First-principles data

SrI2 [#166], isolated sheet, number of layers: 3
functional: HISS
theoretical direct gap Eg,dir: 5.562 eV

SrMg2Ti2O7 [Imm2], at 12 GPa
functional: evGW0@PBEsol
theoretical direct gap Eg,dir: 5.050 eV

YHBrI [P63mc], +2% uniaxial strain along [0001]
functional: RS-DDH
theoretical direct gap Eg,dir: 4.821 eV

Mg2Al2Se3Te2 [#164]
functional: DD-r2SCANH
theoretical direct gap Eg,dir: 3.442 eV

K5AuO2Se [#123]
functional: HSE06
theoretical direct gap Eg,dir: 2.717 eV

Y2ScInN4 [#65], +1.2% (001) biaxial strain
functional: LAK
theoretical direct gap Eg,dir: 1.420 eV

Sc2CdS4 [Fd-3m]
functional: LDA
theoretical direct gap Eg,dir: 0.726 eV
lab value: optical gap 2.3 eV (spinel, optical absorption)

InGa4As5 [Imm2]
functional: HSE06
theoretical direct gap Eg,dir: 1.018 eV
lab value: Ga0.8In0.2As (alloy, F-43m): band gap 1.13 eV (film, 300 K, direct, epitaxial single crystal on (100) GaAs, n = 1e17 to 1e18 cm-3, electroreflectance)